an orthorhombic AlInN2(100) [wurtzite (11-20)]/trigonal La2O2Se(01-11) stack was studied in r2SCAN+rVV10 with HSE06 band edges, where its E_v(AlInN2) - E_v(La2O2Se) equals -0.401 eV and its E_c(AlInN2) - E_c(La2O2Se) equals -1.15 eV.
a cubic BP(100)/4H SiC(10-10) stack, coincidence cell 3 was studied in r2SCAN+rVV10 with HSE06 band edges, where its E_v(BP) - E_v(SiC) equals 0.790 eV and its E_c(BP) - E_c(SiC) equals -0.402 eV.
a tetragonal Sr3SiO5(110)/hexagonal MoS2(0001) stack was studied in r2SCAN+rVV10 with HSE06 band edges, where its E_v(Sr3SiO5) - E_v(MoS2) equals 0.10 eV and its E_c(Sr3SiO5) - E_c(MoS2) equals 4.26 eV.
Within r2SCAN+rVV10 with HSE06 band edges, R-3 CrCl3(0001) on Fm-3m Na2O(111) is found to have an E_v(CrCl3) - E_v(Na2O) of -2.40 eV and an E_c(CrCl3) - E_c(Na2O) of -2.08 eV.
Within r2SCAN+rVV10 with HSE06 band edges, a cubic InAs(110)/rhombohedral CuAlO2(01-12) stack is found to have an E_v(InAs) - E_v(CuAlO2) of 1.12 eV and an E_c(InAs) - E_c(CuAlO2) of -2.09 eV.
Within r2SCAN+rVV10 with HSE06 band edges, Pnma Sr2Si(001) on P-4m2 InGaP2(001) [zincblende (100)] is found to have an E_v(Sr2Si) - E_v(InGaP2) of 0.37 eV and an E_c(Sr2Si) - E_c(InGaP2) of -0.62 eV.
Within r2SCAN+rVV10 with HSE06 band edges, a cubic CaSe(100)/cubic GaAs(100) stack, coincidence cell 2 is found to have an E_v(CaSe) - E_v(GaAs) of -1.18 eV and an E_c(CaSe) - E_c(GaAs) of 0.360 eV.
a tetragonal BaZrN2(001)/pyrite-type PtAs2(100) stack was studied in r2SCAN+rVV10 with HSE06 band edges, where its E_v(BaZrN2) - E_v(PtAs2) equals -1.04 eV.
Within r2SCAN+rVV10 with HSE06 band edges, Fm-3m Li3Sb(110) on P-4m2 AlInP2(112) [zincblende (110)] is found to have an E_v(Li3Sb) - E_v(AlInP2) of 1.31 eV and an E_c(Li3Sb) - E_c(AlInP2) of 0.150 eV.
F-43m CuCl(110) on P-4m2 Ga2AsP(112) [zincblende (110)], fit 2 was studied in r2SCAN+rVV10 (remark: not checked against measurements), where its E_v(CuCl) - E_v(Ga2AsP) equals 0.38 eV and its E_c(CuCl) - E_c(Ga2AsP) equals -0.11 eV.
Within r2SCAN+rVV10 with HSE06 band edges, a tetragonal PdSe(001)/tetragonal SrHBr(001) stack is found to have an E_v(PdSe) - E_v(SrHBr) of 1.57 eV and an E_c(PdSe) - E_c(SrHBr) of -2.30 eV.
Within HSE06 hybrid DFT, a tetragonal InGaAs2(112) [zincblende (110)]/cubic Ge(110) stack, coincidence cell 3 (remark: not checked against measurements) is found to have an E_v(InGaAs2) - E_v(Ge) of -0.42 eV and an E_c(InGaAs2) - E_c(Ge) of -0.55 eV.
a tetragonal AgGaSe2(110)/tetragonal AgInS2(110) stack, coincidence cell 2 was studied in r2SCAN+rVV10 with HSE06 band edges (remark: not checked against measurements), where its E_v(AgGaSe2) - E_v(AgInS2) equals 0.35 eV and its E_c(AgGaSe2) - E_c(AgInS2) equals 0.28 eV.
a tetragonal CuGaSe2(103)/tetragonal AgAlS2(103) stack was studied in r2SCAN+rVV10 with dielectric-dependent hybrid r2SCAN band edges (remark: not checked against measurements), where its E_v(CuGaSe2) - E_v(AgAlS2) equals 1.57 eV and its E_c(CuGaSe2) - E_c(AgAlS2) equals -0.92 eV.
Within r2SCAN+rVV10 with HSE06 band edges, a trigonal GeO2(10-11)/orthorhombic InI(010) stack is found to have an E_v(GeO2) - E_v(InI) of -3.94 eV and an E_c(GeO2) - E_c(InI) of 0.08 eV.
a tetragonal InGaP2(100) [zincblende (110)]/tetragonal CuInS2(110) stack was studied in r2SCAN+rVV10 (remark: not checked against measurements), where its E_v(InGaP2) - E_v(CuInS2) equals -0.23 eV and its E_c(InGaP2) - E_c(CuInS2) equals 0.80 eV.
I-42d ZnSiAs2(110) on P-4m2 AlInP2(112) [zincblende (110)], fit 3 was studied in r2SCAN+rVV10 with dielectric-dependent hybrid r2SCAN band edges (remark: not checked against measurements), where its E_v(ZnSiAs2) - E_v(AlInP2) equals 0.59 eV and its E_c(ZnSiAs2) - E_c(AlInP2) equals -0.01 eV.
Within r2SCAN+rVV10, a tetragonal AlInP2(100) [zincblende (110)]/tetragonal InGaP2(100) [zincblende (110)] stack (remark: not checked against measurements) is found to have an E_v(AlInP2) - E_v(InGaP2) of -0.26 eV and an E_c(AlInP2) - E_c(InGaP2) of 0.16 eV.
a cubic PbSe(110)/pyrochlore La2Zr2O7(110) stack was studied in r2SCAN+rVV10 with HSE06 band edges, where its E_v(PbSe) - E_v(La2Zr2O7) equals 2.60 eV.
a TiO2(112) [I41/amd]/cubic SrMnO3(100) stack was studied in r2SCAN+rVV10 with HSE06 band edges, where its E_v(TiO2) - E_v(SrMnO3) equals -0.552 eV and its E_c(TiO2) - E_c(SrMnO3) equals 1.09 eV.
Within r2SCAN+rVV10 with HSE06 band edges, a rock-salt LiI(100)/rhombohedral RbLaSe2(10-11) stack is found to have an E_v(LiI) - E_v(RbLaSe2) of -0.93 eV and an E_c(LiI) - E_c(RbLaSe2) of 1.17 eV.
Within r2SCAN+rVV10 with HSE06 band edges, an orthorhombic Ge2ON2(110)/perovskite LaRhO3(110) stack is found to have an E_v(Ge2ON2) - E_v(LaRhO3) of -0.65 eV and an E_c(Ge2ON2) - E_c(LaRhO3) of 1.66 eV.
Within r2SCAN+rVV10 with HSE06 band edges, a rhombohedral Sb2Te3(0001)/hexagonal MoS2(0001) stack is found to have an E_v(Sb2Te3) - E_v(MoS2) of 0.852 eV and an E_c(Sb2Te3) - E_c(MoS2) of -0.382 eV.
Within HSE06 hybrid DFT, I-42d AgGaS2(103) on I-42d AgGaSe2(103) (remark: not checked against measurements) is found to have an E_v(AgGaS2) - E_v(AgGaSe2) of -0.46 eV and an E_c(AgGaS2) - E_c(AgGaSe2) of 0.42 eV.
Within r2SCAN+rVV10 with HSE06 band edges, a trigonal HfS2(0001)/cubic CdTe(110) stack is found to have an E_v(HfS2) - E_v(CdTe) of -1.25 eV and an E_c(HfS2) - E_c(CdTe) of -0.699 eV.
Within r2SCAN+rVV10, P63mc AlN(0001)B on 6H SiC(0001)A, fit 3 (remark: this method missed its lab check) is found to have an E_v(AlN) - E_v(SiC) of -2.24 eV and an E_c(AlN) - E_c(SiC) of 0.30 eV.
Within r2SCAN+rVV10 with HSE06 band edges, a cubic CaO(100)/Ruddlesden-Popper Ba2ZrS4(001) stack is found to have an E_v(CaO) - E_v(Ba2ZrS4) of -1.18 eV and an E_c(CaO) - E_c(Ba2ZrS4) of 2.77 eV.
a tetragonal Ba3In2O6(001)/cubic SrS(100) stack, coincidence cell 2 was studied in r2SCAN+rVV10 with HSE06 band edges, where its E_v(Ba3In2O6) - E_v(SrS) equals -0.657 eV and its E_c(Ba3In2O6) - E_c(SrS) equals -1.96 eV.
P42/mnm MgF2(100) on P-3m1 TiS2(0001) was studied in r2SCAN+rVV10 with HSE06 band edges, where its E_v(MgF2) - E_v(TiS2) equals -5.20 eV and its E_c(MgF2) - E_c(TiS2) equals 3.82 eV.
Within r2SCAN+rVV10 with HSE06 band edges, a rhombohedral RbLaSe2(0001)/orthorhombic BaGeO3(001) stack is found to have an E_v(RbLaSe2) - E_v(BaGeO3) of 3.66 eV and an E_c(RbLaSe2) - E_c(BaGeO3) of 1.03 eV.
Within r2SCAN+rVV10 with HSE06 band edges, an orthorhombic InS(100)/orthorhombic Sr2Ge(001) stack is found to have an E_v(InS) - E_v(Sr2Ge) of -1.56 eV and an E_c(InS) - E_c(Sr2Ge) of -0.45 eV.
P6322 SrTa4O11(11-20) on F-43m GaAs(110) was studied in r2SCAN+rVV10 with HSE06 band edges, where its E_v(SrTa4O11) - E_v(GaAs) equals -3.67 eV and its E_c(SrTa4O11) - E_c(GaAs) equals -0.0611 eV.